MACE-MPA-0 (machine-learned potential) run on TiTaCo3Al3 in Pmm2 finished: volume of the conventional unit cell = 108.7 Å³, number of atoms in the cell = 8
DFT (PBEsol) run on MgZnPoTe in Cc, no. 9 finished: volume of the conventional unit cell (Z = 4) = 513.2 Å³
r²SCAN+D3(BJ) run on Ga6TeSe2S3 in P3m1, no. 156 finished: volume of the conventional unit cell (Z = 1) = 286.2 Å³, volume per atom = 23.85 Å³
BLYP run on Zn2PCl in P-4m2, no. 115 finished: volume of the conventional unit cell = 108.3 Å³, number of formula units Z = 1
PET-OMat-S (machine-learned potential) run on HfNb3O6 in R-3 finished: volume of the conventional unit cell (hexagonal axes) = 862.0 Å³, number of atoms in the cell = 60, volume per atom = 14.37 Å³
r2SCAN meta-GGA run on MgInGaO4 in R3m, no. 160 finished: volume of the conventional unit cell (hexagonal axes, 21 atoms) = 243.8 Å³
DFT (PBEsol) run on Pb2ZrTiO6 in P4mm, no. 99 finished: volume of the conventional unit cell = 134.3 Å³, number of atoms in the cell = 10, volume per atom = 13.43 Å³
r2SCAN meta-GGA run on Ta2CrFe3 in R-3m (remark: doubtful) finished: volume of the conventional unit cell (hexagonal axes, 18 atoms) = 244.6 Å³
r2SCAN meta-GGA run on AgAu2TeSe3Br in Cm finished: volume of the conventional unit cell = 448.2 Å³, number of formula units Z = 2
r2SCAN meta-GGA run on Zn2Co3O8 in P63mc, no. 186 finished: volume of the conventional unit cell (26 atoms) = 253.8 Å³
r2SCAN meta-GGA run on Ba2InOsO6 in Fm-3m finished: volume of the conventional unit cell = 558.8 Å³, number of atoms in the cell = 40
PET-MAD-S 1.6 (machine-learned potential) run on Mo15Sn2Se19 in R-3c, no. 167 finished: volume of the conventional unit cell (hexagonal axes, 216 atoms) = 4851 Å³, volume per atom = 22.46 Å³
DFT (PBEsol) run on NaInS2 in P-3m1, no. 164 finished: volume of the conventional unit cell = 83.59 Å³, number of atoms in the cell = 4, volume per atom = 20.90 Å³
PET-OMat-S (machine-learned potential) run on HfTaNi2Ge4 in P4mm, no. 99 finished: volume of the conventional unit cell (Z = 1) = 123.8 Å³, volume per atom = 15.47 Å³
PET-OMAD-S (machine-learned potential) run on Sc3IrRh2Ga3 in P-62m finished: volume of the conventional unit cell (9 atoms) = 145.3 Å³
DFT (PBE) run on Ge7Si3 in R3m, no. 160 finished: volume of the conventional unit cell (hexagonal axes, 30 atoms) = 679.7 Å³